Zn2Be4SeS5 (Cm) was studied in r²SCAN+rVV10, where its cell volume V equals 391.0 Å³ and its number of formula units Z equals 2.
Within vdW-DF-cx, LaGeBr (P-3m1) is found to have a unit cell volume of 173.8 Å³ and a number of atoms in the cell of 6.
Li2RhIn (F-43m) was studied in r2SCAN, where its conventional cell volume (16 atoms) equals 245.8 Å³.
ordered Zr0.5Ti0.5O2 (Pmn2_1) was studied in SevenNet-0 (machine-learned potential), where its cell volume V equals 234.9 Å³ and its number of atoms in the cell equals 12.